Calculated properties

formula & symmetry & functional & result \\
\hline
Ni4RhPt5 & P4/mmm & DFT-r2SCAN & mean net atomic charge of Ni from Bader analysis 0.44 e; mean net atomic charge of Rh from Bader analysis 0.20 e; mean net atomic charge of Pt from Bader analysis -0.39 e \\
orthorhombic Ba$_4$NiGa$_3$ & Pmm2 & DFT-r2SCAN & mean net atomic charge of Ba from Bader analysis 1.02 e; mean net atomic charge of Ni from Bader analysis -1.07 e; mean net atomic charge of Ga from Bader analysis -1.00 e \\
rhombohedral Rb$_3$Ac$_3$PuS$_8$ & R$\bar{3}$m & r2SCAN+rVV10 & mean net atomic charge of Rb from Bader analysis 0.82 e; mean net atomic charge of Ac from Bader analysis 2.07 e; mean net atomic charge of Pu from Bader analysis 2.00 e; mean net atomic charge of S from Bader analysis -1.33 e \\
monoclinic Ba$_2$Bi$_2$S$_5$ & C2/m & r2SCAN+rVV10 & mean net atomic charge of Ba from Bader analysis 1.49 e; mean net atomic charge of Bi from Bader analysis 1.37 e; mean net atomic charge of S from Bader analysis -1.14 e \\
hexagonal CaPt$_2$Zn$_3$ & P6/mmm & DFT-r2SCAN & mean net atomic charge of Ca from Bader analysis 1.45 e; mean net atomic charge of Pt from Bader analysis -1.17 e; mean net atomic charge of Zn from Bader analysis 0.30 e \\
trigonal K$_3$HoV$_2$O$_8$ & P$\bar{3}$m1 & DFT-r2SCAN & mean net atomic charge of K from Bader analysis 0.87 e; mean net atomic charge of Ho from Bader analysis 2.24 e; mean net atomic charge of V from Bader analysis 2.24 e; mean net atomic charge of O from Bader analysis -1.17 e \\
Sc3Ge2 & P4/mbm & DFT-r2SCAN & mean net atomic charge of Sc from Bader analysis 1.27 e; mean net atomic charge of Ge from Bader analysis -1.91 e \\
monoclinic AcS$_2$ & P2$_1$/c & r2SCAN+rVV10 & mean net atomic charge of Ac from Bader analysis 2.07 e; mean net atomic charge of S from Bader analysis -1.03 e \\
Y5Al3 & P63/mcm & DFT-r2SCAN & mean net atomic charge of Y from Bader analysis 1.32 e; mean net atomic charge of Al from Bader analysis -2.21 e \\
Bi2WO6 & Cmc21 & DFT-r2SCAN & mean net atomic charge of Bi from Bader analysis 2.00 e; mean net atomic charge of W from Bader analysis 3.10 e; mean net atomic charge of O from Bader analysis -1.18 e \\
CaTi4S8 & C2/m & DFT-r2SCAN & mean net atomic charge of Ca from Bader analysis 1.56 e; mean net atomic charge of Ti from Bader analysis 1.81 e; mean net atomic charge of S from Bader analysis -1.10 e \\
monoclinic Rb$_2$GeTe$_3$ & C2/m & r2SCAN+rVV10 & mean net atomic charge of Rb from Bader analysis 0.80 e; mean net atomic charge of Ge from Bader analysis 0.47 e; mean net atomic charge of Te from Bader analysis -0.69 e \\
triclinic KV$_4$(P$_4$O$_{13}$)(PO$_4$)(P$_2$O$_7$) & P$\bar{1}$ & r2SCAN+U & mean net atomic charge of K from Bader analysis 0.91 e; mean net atomic charge of V from Bader analysis 2.08 e; mean net atomic charge of P from Bader analysis 3.90 e; mean net atomic charge of O from Bader analysis -1.52 e \\
Ta5NbTe12 & C2/m & r2SCAN+rVV10 & mean net atomic charge of Ta from Bader analysis 1.32 e; mean net atomic charge of Nb from Bader analysis 1.21 e; mean net atomic charge of Te from Bader analysis -0.65 e \\
K2BiScSe4 & P2/m & r2SCAN+rVV10 & mean net atomic charge of K from Bader analysis 0.79 e; mean net atomic charge of Bi from Bader analysis 1.20 e; mean net atomic charge of Sc from Bader analysis 1.83 e; mean net atomic charge of Se from Bader analysis -1.15 e \\
tetragonal LaY$_2$Pd$_9$ & P4/mmm & DFT-r2SCAN & mean net atomic charge of La from Bader analysis 1.46 e; mean net atomic charge of Y from Bader analysis 1.74 e; mean net atomic charge of Pd from Bader analysis -0.55 e \\
monoclinic PtCr$_2$O$_8$ & C2/m & r2SCAN+rVV10 & mean net atomic charge of Pt from Bader analysis 1.87 e; mean net atomic charge of Cr from Bader analysis 2.18 e; mean net atomic charge of O from Bader analysis -0.78 e \\
tetragonal Rb$_2$PtI$_4$ & I4/mmm & r2SCAN+rVV10 & mean net atomic charge of Rb from Bader analysis 0.83 e; mean net atomic charge of Pt from Bader analysis -0.04 e; mean net atomic charge of I from Bader analysis -0.41 e \\
orthorhombic HfVB$_3$ & Cmcm & DFT-r2SCAN & mean net atomic charge of Hf from Bader analysis 1.71 e; mean net atomic charge of V from Bader analysis 1.10 e; mean net atomic charge of B from Bader analysis -0.94 e \\
monoclinic AuInS$_2$ & P2$_1$ & r2SCAN+rVV10 & mean net atomic charge of Au from Bader analysis 0.18 e; mean net atomic charge of In from Bader analysis 1.39 e; mean net atomic charge of S from Bader analysis -0.79 e \\
tetragonal Ag$_4$TiSe$_4$ & I$\bar{4}$2m & r2SCAN+rVV10 & mean net atomic charge of Ag from Bader analysis 0.32 e; mean net atomic charge of Ti from Bader analysis 1.61 e; mean net atomic charge of Se from Bader analysis -0.72 e \\
tetragonal Zr$_2$CoRu$_5$B$_2$ & P4/mbm & DFT-r2SCAN & mean net atomic charge of Zr from Bader analysis 1.71 e; mean net atomic charge of Co from Bader analysis 0.16 e; mean net atomic charge of Ru from Bader analysis -0.56 e; mean net atomic charge of B from Bader analysis -0.39 e \\
cubic Sr$_2$CoTiO$_6$ & Fm$\bar{3}$m & r2SCAN+U & mean net atomic charge of Sr from Bader analysis 1.62 e; mean net atomic charge of Co from Bader analysis 1.73 e; mean net atomic charge of Ti from Bader analysis 2.34 e; mean net atomic charge of O from Bader analysis -1.22 e \\
Pd8B2Sb & C2/m & DFT-r2SCAN & mean net atomic charge of Pd from Bader analysis -0.11 e; mean net atomic charge of B from Bader analysis 0.11 e; mean net atomic charge of Sb from Bader analysis 0.62 e \\
tetragonal Y$_4$AgAl & P4/mmm & DFT-r2SCAN & mean net atomic charge of Y from Bader analysis 0.98 e; mean net atomic charge of Ag from Bader analysis -1.75 e; mean net atomic charge of Al from Bader analysis -1.78 e \\
monoclinic MgV$_4$Se$_8$ & C2/m & DFT-r2SCAN & mean net atomic charge of Mg from Bader analysis 1.68 e; mean net atomic charge of V from Bader analysis 1.40 e; mean net atomic charge of Se from Bader analysis -0.91 e \\
triclinic C$_{15}$H$_8$Cl$_4$N$_2$O & P$\bar{1}$ & r2SCAN+rVV10 & mean net atomic charge of C from Bader analysis 0.24 e; mean net atomic charge of H from Bader analysis 0.15 e; mean net atomic charge of O from Bader analysis -1.23 e; mean net atomic charge of N from Bader analysis -1.32 e; mean net atomic charge of Cl from Bader analysis -0.23 e \\
Li3V2O4F2 & P21/m & r2SCAN+U & mean net atomic charge of Li from Bader analysis 0.90 e; mean net atomic charge of V from Bader analysis 2.06 e; mean net atomic charge of O from Bader analysis -1.26 e; mean net atomic charge of F from Bader analysis -0.91 e \\
tetragonal Ir$_4$PtGa$_5$ & P4/mmm & DFT-r2SCAN & mean net atomic charge of Ir from Bader analysis -0.89 e; mean net atomic charge of Pt from Bader analysis -0.76 e; mean net atomic charge of Ga from Bader analysis 0.86 e \\
tetragonal CsAgF$_3$ & I4/mcm & DFT-r2SCAN & mean net atomic charge of Cs from Bader analysis 0.92 e; mean net atomic charge of Ag from Bader analysis 1.22 e; mean net atomic charge of F from Bader analysis -0.72 e \\
hexagonal Ca$_2$Sn$_3$O$_8$ & P6$_3$mc & DFT-r2SCAN & mean net atomic charge of Ca from Bader analysis 1.61 e; mean net atomic charge of Sn from Bader analysis 2.51 e; mean net atomic charge of O from Bader analysis -1.35 e \\
LiMnInI4 & P21/m & r2SCAN+U+rVV10 & mean net atomic charge of Li from Bader analysis 0.90 e; mean net atomic charge of Mn from Bader analysis 1.16 e; mean net atomic charge of In from Bader analysis 0.68 e; mean net atomic charge of I from Bader analysis -0.68 e \\